Simulation summary

At the HSE level, AgBiI4 (P2/m) shows a magnetic moment of 0.00 μB per formula unit.
At the r2SCAN+rVV10 level, Tl3OI (P63/mmc) shows a magnetic moment of 0.00 μB per formula unit.
According to HSE, FeMnSe3 (P21/m) (remark: another spin order may be lower) has a magnetic moment of 5.37 μB per formula unit.
According to r2SCAN+rVV10, Fr2TeAt6 (P-3m1) has a magnetic moment of 0.00 μB per formula unit.
According to optB86b-vdW, Re2GaGe2 (I4/mmm) has a magnetic moment of 0.00 μB per formula unit.
At the vdW-DF-cx level, HfTeSe2 (P21/m) shows a magnetic moment of 0.00 μB per formula unit.
At the r²SCAN level, TaFeGe (Pnma) shows a magnetic moment of 0.00 μB per formula unit.
According to GGA-PBE, Y2Os5B2 (R-3m) has a magnetic moment of 0.00 μB per formula unit.